Computed values

compound & symmetry & method & result \\
\hline
V$_{2}$S$_{5}$ (divanadium pentasulfide) & No. 139 & DFT (PBE) & volume of the conventional unit cell 409.7 Å³; number of formula units Z 2 \\
calcium fluorosilicate & No. 148 & DFT (PBE) & volume of the conventional unit cell (hexagonal axes) 370.1 Å³; number of formula units Z 3 \\
Mg1 Pd1 & No. 123 & DFT (PBE) & volume of the conventional unit cell (2 atoms) 33.04 Å³ \\
Co1 O4 Re1 & No. 65 & DFT-LDA & volume of the conventional unit cell (Z = 2) 112.5 Å³ \\